Calculated properties

tetragonal Ir4La2NiP3 [#115] by r²SCAN -> unit cell volume 168.7 Å³, number of atoms in the cell 10, volume per atom 16.87 Å³
tetragonal CCo2InRh [#123] by PBEsol -> unit cell volume (Z = 1) 58.62 Å³
CsCl-type CoTi by EAM (force field) -> unit cell volume (2 atoms) 28.36 Å³, volume per atom 14.18 Å³
tetragonal Br2Ca2CuO2 [#139] by r²SCAN+rVV10 -> unit cell volume 254.2 Å³, number of formula units Z 2, volume per atom 18.16 Å³
M-type hexaferrite SrM by BLYP -> unit cell volume (64 atoms) 689.3 Å³
orthorhombic Ga2Ir3Ni3 [#47] by r²SCAN -> unit cell volume 101.8 Å³, number of atoms in the cell 8
monoclinic Ba4Ce4O13 [#6] by r²SCAN -> unit cell volume (21 atoms) 350.5 Å³
tetragonal Cu4MnScZn2 [#123] by r²SCAN -> unit cell volume (Z = 1) 109.0 Å³
orthorhombic NbTi3 [#59] by r²SCAN -> unit cell volume 139.5 Å³, number of atoms in the cell 8
rhombohedral Al3As4Ga4Sb3 [#160] by PET-MAD-S 1.6 (machine-learned potential) -> unit cell volume (hexagonal axes, 42 atoms) 1070 Å³, volume per atom 25.49 Å³
triclinic As3Cl2CsO4 [#1] by r²SCANh -> unit cell volume (Z = 1) 250.5 Å³
MoSnS3Se [P3m1] by rVV10 -> unit cell volume (Z = 1) 131.4 Å³
trigonal B4FMgSc3 [#156] by r²SCAN -> unit cell volume 112.6 Å³, number of atoms in the cell 9
BaLuPd2Ga2 [P-3m1] by HSE06 -> unit cell volume (6 atoms) 139.4 Å³
trigonal MoN2W [#156] by PBE -> unit cell volume 47.51 Å³, number of formula units Z 1
CaCoSb2 [P4/nmm] by PBEsol -> unit cell volume (Z = 2) 178.7 Å³, volume per atom 22.34 Å³
In8Bi4Se3S [C222] by HISS -> unit cell volume (32 atoms) 866.3 Å³, volume per atom 27.07 Å³
tetragonal MgNd2Ni2 [#127] by r²SCAN -> unit cell volume (10 atoms) 214.5 Å³
cubic AuLa2Zn [#225] by r²SCAN -> unit cell volume (16 atoms) 428.5 Å³
ilmenite-type nickel titanium trioxide by optB86b-vdW -> unit cell volume (hexagonal axes) 299.7 Å³, number of atoms in the cell 30, volume per atom 9.990 Å³
aluminium nitride by SevenNet-l3i5+D3(BJ) (machine-learned potential) -> unit cell volume 41.63 Å³, number of atoms in the cell 4
tetragonal Gd2InLi2 [#127] by r²SCAN -> unit cell volume 242.4 Å³, number of formula units Z 2
monoclinic Mg2Pd8Sb [#12] by r²SCAN -> unit cell volume 344.7 Å³, number of atoms in the cell 22
PbSe [R3m] by revTPSS -> unit cell volume (hexagonal axes) 624.8 Å³, number of formula units Z 9
triclinic C12H15Cl2NO4 [#2] by r²SCAN+rVV10 -> unit cell volume 633.1 Å³, number of atoms in the cell 68
tetragonal AgCu2LiSe4Zr [#111] by PBEsol -> unit cell volume (9 atoms) 201.2 Å³
hexagonal H6KMgSc [#187] by MACE-MPA-0 (machine-learned potential) -> unit cell volume (9 atoms) 92.21 Å³
orthorhombic AsIrSi [#31] by r²SCAN -> unit cell volume 97.74 Å³, number of atoms in the cell 6
trigonal C2Hf3N [#164] by PBEsol -> unit cell volume (Z = 1) 71.94 Å³
monoclinic ClHg2Sb3 [#15] by vdW-DF3-opt2 -> unit cell volume (Z = 4) 743.0 Å³
monoclinic As5Ga6P [#5] by PBEsol -> unit cell volume 532.8 Å³, number of formula units Z 2, volume per atom 22.20 Å³
trigonal AsB2InSb2 [#156] by HSE06 -> unit cell volume 128.1 Å³, number of formula units Z 1